Simulation summary

BaGeS3 in P21/c was studied in r2SCAN+rVV10, where its n(Ba 5p) per atom summed over filled states equals 6.0, its normalized first moment of the occupied Ba 5p projected density of states about the VBM equals -12.22 eV, its n(Ge 4s) per atom summed over filled states equals 1.2, its normalized first moment of the occupied Ge 4s projected density of states about the VBM equals -10.07 eV, its n(Ge 4p) per atom summed over filled states equals 2.2 and its n(S 3p) per atom summed over filled states equals 4.8. Tl2NaAsF6 in Fm-3m, cubic was studied in r2SCAN meta-GGA, where its n(As 4p) per atom summed over filled states equals 1.2, its normalized first moment of the occupied As 4p projected density of states about the VBM equals -5.51 eV, its n(F 2p) per atom summed over filled states equals 5.6 and its normalized first moment of the occupied F 2p projected density of states about the VBM equals -3.61 eV. Within r2SCAN meta-GGA, ErCoGe in Pnma is found to have a n(Er 5d) per atom summed over filled states of 2.3, an erbium 5d band centre (filled states only, Fermi level at zero) of -2.63 eV, a n(Co 3d) per atom summed over filled states of 7.8, a cobalt 3d band centre (filled states only, Fermi level at zero) of -1.97 eV, a n(Ge 4s) per atom summed over filled states of 1.3 and a germanium 4s band centre (filled states only, Fermi level at zero) of -9.17 eV. Within r2SCAN meta-GGA, NaRbGeO3 in Pna21, orthorhombic is found to have a n(O 2p) per atom summed over filled states of 5.1 and a normalized first moment of the occupied O 2p projected density of states about the VBM of -1.67 eV. HoPtAl in Pnma was studied in r2SCAN meta-GGA, where its n(Ho 5d) per atom summed over filled states equals 2.1, its holmium 5d band centre (filled states only, Fermi level at zero) equals -2.95 eV, its n(Pt 5d) per atom summed over filled states equals 9.0, its platinum 5d band centre (filled states only, Fermi level at zero) equals -4.07 eV, its n(Al 3p) per atom summed over filled states equals 2.3 and its aluminum 3p band centre (filled states only, Fermi level at zero) equals -3.23 eV. Fe2Bi2O7 in Fd-3m, cubic was studied in r2SCAN+U, where its n(O 2p) per atom summed over filled states equals 5.0 and its oxygen 2p band centre (filled states only, Fermi level at zero) equals -2.92 eV. CrK2PN4 in I-4, tetragonal was studied in r2SCAN meta-GGA, where its n(K 3p) per atom summed over filled states equals 6.0, its potassium 3p band centre (filled states only, Fermi level at zero) equals -14.67 eV, its n(Cr 3d) per atom summed over filled states equals 4.4, its chromium 3d band centre (filled states only, Fermi level at zero) equals -4.36 eV, its n(P 3p) per atom summed over filled states equals 1.1 and its phosphorus 3p band centre (filled states only, Fermi level at zero) equals -6.56 eV. Within r2SCAN meta-GGA, MnCrSb2 in P-3m1, trigonal is found to have a n(Cr 3d) per atom summed over filled states of 5.0, a chromium 3d band centre (filled states only, Fermi level at zero) of -2.04 eV, a n(Mn 3d) per atom summed over filled states of 5.5, a manganese 3d band centre (filled states only, Fermi level at zero) of -3.41 eV, a n(Sb 5s) per atom summed over filled states of 1.7 and an antimony 5s band centre (filled states only, Fermi level at zero) of -9.63 eV. Within r2SCAN meta-GGA, calcium carbonate-IIIb is found to have a n(C 2p) per atom summed over filled states of 1.4, a normalized first moment of the occupied C 2p projected density of states about the VBM of -5.93 eV, a n(O 2p) per atom summed over filled states of 4.9 and a normalized first moment of the occupied O 2p projected density of states about the VBM of -3.06 eV. Ag2CuLa3 in P4/mmm, tetragonal was studied in r2SCAN meta-GGA, where its n(La 5d) per atom summed over filled states equals 2.3, its lanthanum 5d band centre (filled states only, Fermi level at zero) equals -1.72 eV, its n(La 4f) per atom summed over filled states equals 0.2, its lanthanum 4f band centre (filled states only, Fermi level at zero) equals -1.39 eV, its n(Cu 3d) per atom summed over filled states equals 9.7 and its copper 3d band centre (filled states only, Fermi level at zero) equals -2.99 eV. Within r2SCAN meta-GGA, Ga4PtNi3La2 in P-4m2, tetragonal is found to have a n(La 5d) per atom summed over filled states of 2.2, a lanthanum 5d band centre (filled states only, Fermi level at zero) of -2.62 eV, a n(La 4f) per atom summed over filled states of 0.2, a lanthanum 4f band centre (filled states only, Fermi level at zero) of -1.70 eV, a n(Ni 3d) per atom summed over filled states of 8.8 and a nickel 3d band centre (filled states only, Fermi level at zero) of -1.83 eV. C8H8N2S2 in P21/c, monoclinic was studied in r2SCAN+rVV10, where its n(S 3p) per atom summed over filled states equals 4.4 and its normalized first moment of the occupied S 3p projected density of states about the VBM equals -1.39 eV. NpCuLiO4 in Imma, orthorhombic was studied in r2SCAN+U, where its n(Cu 3d) per atom summed over filled states equals 9.6, its copper 3d band centre (filled states only, Fermi level at zero) equals -1.66 eV, its n(Np 6d) per atom summed over filled states equals 1.7, its neptunium 6d band centre (filled states only, Fermi level at zero) equals -5.43 eV, its n(Np 5f) per atom summed over filled states equals 3.7 and its neptunium 5f band centre (filled states only, Fermi level at zero) equals -3.09 eV. Within r2SCAN meta-GGA, Sr2PdPt in Fm-3m is found to have a n(Pd 4d) per atom summed over filled states of 9.7, a palladium 4d band centre (filled states only, Fermi level at zero) of -2.21 eV, a n(Pt 5d) per atom summed over filled states of 9.5 and a platinum 5d band centre (filled states only, Fermi level at zero) of -2.34 eV. Within r2SCAN meta-GGA, IrV2Ti in Ama2, orthorhombic is found to have a n(Ti 3d) per atom summed over filled states of 3.0, a titanium 3d band centre (filled states only, Fermi level at zero) of -1.81 eV, a n(V 3d) per atom summed over filled states of 3.9, a vanadium 3d band centre (filled states only, Fermi level at zero) of -1.66 eV, a n(Ir 5d) per atom summed over filled states of 7.9 and an iridium 5d band centre (filled states only, Fermi level at zero) of -3.65 eV. Ir2SrGeSi in P4/nmm, tetragonal was studied in r2SCAN meta-GGA, where its n(Ir 5d) per atom summed over filled states equals 8.2, its iridium 5d band centre (filled states only, Fermi level at zero) equals -3.20 eV, its n(Ge 4s) per atom summed over filled states equals 1.5, its germanium 4s band centre (filled states only, Fermi level at zero) equals -9.23 eV, its n(Ge 4p) per atom summed over filled states equals 2.8 and its germanium 4p band centre (filled states only, Fermi level at zero) equals -3.96 eV. Within r2SCAN meta-GGA, Gd2LiCsO4 in Cmcm, orthorhombic is found to have a n(Cs 5p) per atom summed over filled states of 5.9, a normalized first moment of the occupied Cs 5p projected density of states about the VBM of -6.99 eV, a n(Gd 5d) per atom summed over filled states of 1.3, a normalized first moment of the occupied Gd 5d projected density of states about the VBM of -1.87 eV, a n(Gd 4f) per atom summed over filled states of 7.1 and a normalized first moment of the occupied Gd 4f projected density of states about the VBM of -2.18 eV. SrCaAu2Sb2 in P-3m1 was studied in r2SCAN+rVV10, where its n(Au 5d) per atom summed over filled states equals 9.8, its gold 5d band centre (filled states only, Fermi level at zero) equals -5.48 eV, its n(Sb 5s) per atom summed over filled states equals 1.7, its antimony 5s band centre (filled states only, Fermi level at zero) equals -10.28 eV, its n(Sb 5p) per atom summed over filled states equals 4.4 and its antimony 5p band centre (filled states only, Fermi level at zero) equals -3.36 eV. CdBiRbTe3 in P21/m, monoclinic was studied in r2SCAN+rVV10, where its n(Rb 4p) per atom summed over filled states equals 6.0, its normalized first moment of the occupied Rb 4p projected density of states about the VBM equals -10.98 eV, its n(Bi 6s) per atom summed over filled states equals 2.0, its normalized first moment of the occupied Bi 6s projected density of states about the VBM equals -10.24 eV, its n(Bi 6p) per atom summed over filled states equals 2.5 and its n(Cd 4d) per atom summed over filled states equals 10. Within r2SCAN meta-GGA, Ga3Ir4Zr in P4/mmm, tetragonal is found to have a n(Zr 4d) per atom summed over filled states of 2.9, a zirconium 4d band centre (filled states only, Fermi level at zero) of -3.77 eV, a n(Ir 5d) per atom summed over filled states of 8.1, an iridium 5d band centre (filled states only, Fermi level at zero) of -3.25 eV, a n(Ga 4s) per atom summed over filled states of 1.0 and a gallium 4s band centre (filled states only, Fermi level at zero) of -8.21 eV. Within r2SCAN meta-GGA, GaIrLa in Pnma, orthorhombic is found to have a n(La 5d) per atom summed over filled states of 2.2, a lanthanum 5d band centre (filled states only, Fermi level at zero) of -2.73 eV, a n(La 4f) per atom summed over filled states of 0.2, a lanthanum 4f band centre (filled states only, Fermi level at zero) of -1.86 eV, a n(Ir 5d) per atom summed over filled states of 8.0 and an iridium 5d band centre (filled states only, Fermi level at zero) of -2.44 eV. Within r2SCAN+U+rVV10, CrNa3K3Br8 in C2/m, monoclinic is found to have a n(K 3p) per atom summed over filled states of 6.0, a normalized first moment of the occupied K 3p projected density of states about the VBM of -13.45 eV, a n(Cr 3d) per atom summed over filled states of 4.6, a normalized first moment of the occupied Cr 3d projected density of states about the VBM of -1.87 eV, a n(Br 4p) per atom summed over filled states of 5.7 and a normalized first moment of the occupied Br 4p projected density of states about the VBM of -2.73 eV. Within r2SCAN meta-GGA, AlZnIrCo in F-43m, cubic is found to have a n(Al 3p) per atom summed over filled states of 2.6 and an aluminum 3p band centre (filled states only, Fermi level at zero) of -4.31 eV. GaPd4Mn2Sb in R-3m, rhombohedral was studied in r2SCAN meta-GGA, where its n(Ga 4p) per atom summed over filled states equals 2.5, its gallium 4p band centre (filled states only, Fermi level at zero) equals -3.73 eV, its n(Sb 5s) per atom summed over filled states equals 1.6, its antimony 5s band centre (filled states only, Fermi level at zero) equals -10.39 eV, its n(Sb 5p) per atom summed over filled states equals 3.7 and its antimony 5p band centre (filled states only, Fermi level at zero) equals -4.37 eV. Ca3Pt4Zn7 in C2/m was studied in r2SCAN meta-GGA, where its n(Pt 5d) per atom summed over filled states equals 9.5, its platinum 5d band centre (filled states only, Fermi level at zero) equals -3.22 eV, its n(Zn 3d) per atom summed over filled states equals 10 and its zinc 3d band centre (filled states only, Fermi level at zero) equals -7.40 eV. Within r2SCAN+rVV10, TmNaRb2Cl6 in Fm-3m, cubic is found to have a n(Rb 4p) per atom summed over filled states of 6.0, a normalized first moment of the occupied Rb 4p projected density of states about the VBM of -8.68 eV, a n(Tm 5d) per atom summed over filled states of 1.8, a n(Cl 3p) per atom summed over filled states of 5.6 and a normalized first moment of the occupied Cl 3p projected density of states about the VBM of -1.11 eV. NiTeS2 in R-3m, rhombohedral was studied in r2SCAN meta-GGA, where its n(Ni 3d) per atom summed over filled states equals 8.5, its nickel 3d band centre (filled states only, Fermi level at zero) equals -2.71 eV, its n(Te 5s) per atom summed over filled states equals 2.0, its tellurium 5s band centre (filled states only, Fermi level at zero) equals -11.21 eV, its n(Te 5p) per atom summed over filled states equals 3.7 and its tellurium 5p band centre (filled states only, Fermi level at zero) equals -3.27 eV. Within r2SCAN meta-GGA, Au3Sc in Pmmn, orthorhombic is found to have a n(Sc 3d) per atom summed over filled states of 1.9, a scandium 3d band centre (filled states only, Fermi level at zero) of -2.79 eV, a n(Au 5d) per atom summed over filled states of 9.7 and a gold 5d band centre (filled states only, Fermi level at zero) of -4.79 eV. V4La11O26 in P-1, triclinic was studied in r2SCAN+U, where its n(O 2p) per atom summed over filled states equals 4.8 and its oxygen 2p band centre (filled states only, Fermi level at zero) equals -4.45 eV. InTe in C2/m was studied in r2SCAN+rVV10, where its n(In 5s) per atom summed over filled states equals 1.2, its normalized first moment of the occupied In 5s projected density of states about the VBM equals -5.50 eV, its n(In 5p) per atom summed over filled states equals 1.8, its n(Te 5s) per atom summed over filled states equals 1.7, its normalized first moment of the occupied Te 5s projected density of states about the VBM equals -10.95 eV and its n(Te 5p) per atom summed over filled states equals 4.3. C20H24As2Cl2O4S4 in P-1, triclinic was studied in r2SCAN+rVV10, where its n(C 2p) per atom summed over filled states equals 2.7, its normalized first moment of the occupied C 2p projected density of states about the VBM equals -5.60 eV, its n(H 1s) per atom summed over filled states equals 0.6, its normalized first moment of the occupied H 1s projected density of states about the VBM equals -5.81 eV, its n(As 4s) per atom summed over filled states equals 1.8 and its normalized first moment of the occupied As 4s projected density of states about the VBM equals -10.43 eV. Within r2SCAN meta-GGA, Au2Ni4Ge7 in C2/m, monoclinic is found to have a n(Ni 3d) per atom summed over filled states of 8.9, a nickel 3d band centre (filled states only, Fermi level at zero) of -2.57 eV, a n(Au 5d) per atom summed over filled states of 9.6, a gold 5d band centre (filled states only, Fermi level at zero) of -5.05 eV, a n(Ge 4s) per atom summed over filled states of 1.5 and a germanium 4s band centre (filled states only, Fermi level at zero) of -8.98 eV.